Simulation summary

We ran PET-OMAD-S (machine-learned potential) on ordered Hg$_{0.5}$Zn$_{0.5}$Se (Cm, no. 8) and found that its relative energy vs. the Cm ordering with 58% heteroatomic pairs is 17.47 meV atom⁻¹.